Li3Cu3P2S8 (space group P1, No. 1) / HSE06 hybrid DFT / unit cell volume (16 atoms): 295.9 Å³
Zr2CN (space group I41/amd, No. 141) / HISS / unit cell volume (Z = 4): 197.3 Å³